Computed values

Calculations on triclinic Bi2FeO5 [P1] with r2SCAN+U+rVV10 yield a unit cell volume (48 atoms) of 628.3 Å³.

With PET-OMat-S (machine-learned potential), we obtain for orthorhombic HfTaGeO6 [Imm2] a cell volume V of 188.9 Å³, a number of formula units Z of 2 and a volume per atom of 10.49 Å³.

Calculations on hexagonal LaCl3 with DFT-PBEsol yield a unit cell volume (8 atoms) of 206.0 Å³.

Calculations on orthorhombic PtNi4 [Immm] with MACE-MPA-0 (machine-learned potential) yield a unit cell volume of 120.0 Å³ and a number of formula units Z of 2.

Calculations on TaW2VP4 [P-6m2] with r2SCAN+SOC yield a unit cell volume of 115.8 Å³ and a number of atoms in the cell of 8.

Calculations on Ti2GeWN6 [R3] with DFT-r2SCAN yield a unit cell volume (hexagonal axes, Z = 3) of 313.5 Å³.

With DFT-r2SCAN, we obtain for rhombohedral Ru2CuAl4 [R-3m] a volume of the conventional unit cell (hexagonal axes) of 298.0 Å³, a number of formula units Z of 3 and a volume per atom of 14.19 Å³.

With vdW-DF3-opt1, we obtain for cubic Co4CuSe8 [F-43m] a cell volume (52 atoms) of 938.4 Å³ and a volume per atom of 18.05 Å³.

Calculations on tetragonal CoPtNi2Ag4 [I4mm] with PET-OMat-S (machine-learned potential) yield a conventional cell volume of 238.5 Å³, a number of atoms in the cell of 16 and a volume per atom of 14.91 Å³.

Calculations on monoclinic Fr3Cu2Cl8 [C2/m] with r2SCAN+rVV10 yield a unit cell volume of 819.8 Å³ and a number of formula units Z of 2.

Calculations on monoclinic Sc4Ge2O4Te [C2/c] with DFT-r2SCAN yield a unit-cell volume (44 atoms) of 710.2 Å³.

Calculations on BC2N [R3m] with DFT-r2SCAN yield a cell volume V (hexagonal axes) of 69.84 Å³, a number of formula units Z of 3 and a volume per atom of 5.820 Å³.

Calculations on orthorhombic CuCo2Ni [Pmm2] with EAM (force field) yield a unit cell volume (4 atoms) of 45.06 Å³.

With DFT-HSE06, we obtain for tetragonal PtAu2In [I-4m2] a unit cell volume (8 atoms) of 139.9 Å³.

Calculations on monoclinic IrInH6 [C2] with r2SCAN+rVV10 yield a conventional cell volume of 163.4 Å³ and a number of formula units Z of 2.

Calculations on Sn4C3Ge [P3m1] with rev-vdW-DF2 yield a unit cell volume of 152.0 Å³, a number of formula units Z of 1 and a volume per atom of 19.00 Å³.

With DFT-PBEsol, we obtain for trigonal InAl3N4 [P3m1] a unit cell volume of 93.18 Å³ and a number of atoms in the cell of 8.

Calculations on tetragonal Sr2MoCrO6 [P4/mmm] with PET-OMat-S (machine-learned potential) (remark: not the ground state) yield a cell volume V of 126.8 Å³, a number of atoms in the cell of 10 and a volume per atom of 12.68 Å³.

Calculations on trigonal CsAlWSi2N5 [P3] with r2SCAN+rVV10 yield a conventional cell volume (30 atoms) of 542.4 Å³ and a volume per atom of 18.08 Å³.

Calculations on orthorhombic ThRhIn [Pnma] with DFT-r2SCAN yield a unit cell volume (Z = 4) of 271.8 Å³ and a volume per atom of 22.65 Å³.

With DFT-HSE06, we obtain for rhombohedral SrLaAlSnO6 [R3] a cell volume (hexagonal axes) of 359.7 Å³, a number of formula units Z of 3 and a volume per atom of 11.99 Å³.

With DFT-PBEsol, we obtain for orthorhombic Cr3SiB4 [Pmmm] a unit cell volume (8 atoms) of 65.44 Å³ and a volume per atom of 8.180 Å³.

With DFT-PBEsol, we obtain for SiO2 [P21] a unit cell volume (Z = 4) of 182.8 Å³.

Calculations on tetragonal Ca2Li2STeF2 [P4mm] with rev-vdW-DF2 yield a unit-cell volume of 140.9 Å³, a number of formula units Z of 1 and a volume per atom of 17.62 Å³.

Calculations on Rb3BAs2 [C2/c] with DFT-PBE yield a unit cell volume (Z = 4) of 861.1 Å³.

Calculations on tetragonal SrCaHf2O6 [I-42m] with DFT (LDA) yield a unit cell volume of 254.7 Å³ and a number of formula units Z of 2.

With DFT-PBE, we obtain for BaSm2CoO5 [Immm] a volume of the conventional unit cell of 263.0 Å³, a number of atoms in the cell of 18 and a volume per atom of 14.61 Å³.

With r2SCAN+rVV10, we obtain for monoclinic Rb3Tm2PuS6 [C2/m] a unit cell volume (Z = 2) of 643.7 Å³.

Calculations on cubic ThRu2Al [Fm-3m] with DFT-r2SCAN yield a cell volume V of 284.5 Å³ and a number of atoms in the cell of 16.

With PET-OMat-S (machine-learned potential), we obtain for Ca2Pb [Pnma] a volume of the conventional unit cell (Z = 4) of 395.2 Å³.

With r2SCAN+rVV10, we obtain for monoclinic Nb2S2SeTe [Pm] a unit cell volume of 134.7 Å³ and a number of formula units Z of 1.

With DFT-r2SCAN, we obtain for cubic Cs2NaBF6 [Fm-3m] a cell volume V (40 atoms) of 594.8 Å³.